Simulation summary

With PBEsol, we obtain for Zr₂PdH₂ in I4/mmm a coherence length ξ of the defect-free superconductor of 173 nm, a λ × mean-squared phonon energy of 902 meV², a superconducting gap variation over the Fermi surface of 47 %, a London penetration depth λL in the clean limit of 51 nm and a logarithmic average phonon frequency ω_log of 12.6 meV.

With at 1064 nm, r²SCAN carried to HSE06's gap by Miller's rule, we obtain for K2CaTiO4 in I-4 (wavelength: 1064) a maximum phase-matched d_eff at 1064 nm of 2.55 pm/V, a nonlinear optical figure of merit d²/n³ for phase matching at 1064 nm of 1.45 pm²/V², a powder d_eff (λ = 1064 nm) of 2.16 pm/V and a largest nonlinear optical coefficient d at 1064 nm with all waves polarised in the same direction of 2.96 pm/V.

With PET-OMat, Reuss's bound at 300 K (on a structure that the potential relaxed and DFT didn't), we obtain for beta″-MgAl₃ a KR (300 K, MLIP) of 49 GPa.

Calculations on InP (biaxially strained by +0.75% in the (001) plane) with GW (G₀W₀@LDA) yield a computed min. direct gap of 1.147 eV. Measurements on InP (F-43m) find a band gap of 1.3 eV (p-type).